Simulation summary

| crystal | symmetry | method | result |
|---|---|---|---|
| GaSiSr₂ | Amm2, orthorhombic | DFT (r2SCAN) | electrons per atom (filled shells, Ga 4s) 1.4; band centre from the Fermi level (filled shells, Ga 4s) -5.93 eV; electrons per atom (filled shells, Ga 4p) 2.8; band centre from the Fermi level (filled shells, Ga 4p) -1.66 eV; electrons per atom (filled shells, Si 3p) 3.6; band centre from the Fermi level (filled shells, Si 3p) -1.73 eV |
| CrRuRhGa | F-43m | DFT (r2SCAN) | electrons per atom (filled shells, Ga 4s) 1.1; band centre from the Fermi level (filled shells, Ga 4s) -7.42 eV; electrons per atom (filled shells, Ga 4p) 2.3; band centre from the Fermi level (filled shells, Ga 4p) -4.06 eV |
| Hf6IrTe2 | P-62m | DFT (r2SCAN) | electrons per atom (filled shells, Te 5p) 4.1; band centre from the Fermi level (filled shells, Te 5p) -5.55 eV |
| BaInPd₂Sb | P4/nmm, tetragonal | DFT (r2SCAN) | electrons per atom (filled shells, Ba 5p) 6.0; band centre from the Fermi level (filled shells, Ba 5p) -13.43 eV; electrons per atom (filled shells, Pd 4d) 9.4; band centre from the Fermi level (filled shells, Pd 4d) -2.97 eV; electrons per atom (filled shells, In 5s) 1.3; band centre from the Fermi level (filled shells, In 5s) -5.42 eV |
| La₃Mo₂O₁₀ | P1, triclinic | r²SCAN+U | electrons per atom (filled shells, O 2p) 4.8; band centre from the valence band top (filled shells, O 2p) -3.96 eV |
| Ba2Ag4SbAs3 | P-4m2 | DFT (r2SCAN) | electrons per atom (filled shells, Sb 5p) 3.7; band centre from the Fermi level (filled shells, Sb 5p) -2.98 eV; electrons per atom (filled shells, As 4s) 1.8; band centre from the Fermi level (filled shells, As 4s) -10.62 eV; electrons per atom (filled shells, As 4p) 4.3; band centre from the Fermi level (filled shells, As 4p) -2.50 eV |
| HgO₅PTl | C2/c, monoclinic | DFT (r2SCAN) | electrons per atom (filled shells, Tl 6s) 0.7; band centre from the valence band top (filled shells, Tl 6s) -5.79 eV; electrons per atom (filled shells, Tl 6p) 0.7; band centre from the valence band top (filled shells, Tl 6p) -4.28 eV; electrons per atom (filled shells, Hg 5d) 9.8; band centre from the valence band top (filled shells, Hg 5d) -5.00 eV |
| AmK₂O₁₂Te₃ | R-3m, rhombohedral | DFT (r2SCAN) | electrons per atom (filled shells, Te 5s) 0.7; band centre from the valence band top (filled shells, Te 5s) -10.55 eV; electrons per atom (filled shells, Te 5p) 1.2; band centre from the valence band top (filled shells, Te 5p) -6.55 eV; electrons per atom (filled shells, O 2p) 5.0; band centre from the valence band top (filled shells, O 2p) -3.23 eV |